Simulation summary

r²SCAN gives SrLaAg2Ga2 (P-3m1) a unit cell volume of 151.8 Å³ and a number of formula units Z of 1.
PBE predicts that La5Co2Al2Sn (#63) has a cell volume V of 1053 Å³ and a number of atoms in the cell of 40.
r2SCAN+D3(BJ) gives Te (Fmmm) a cell volume V of 247.1 Å³ and a number of atoms in the cell of 8.
r2SCAN+D4 predicts that CsRbBr2F2 (Cmcm) has a unit cell volume of 686.7 Å³, a number of atoms in the cell of 24 and a volume per atom of 28.61 Å³.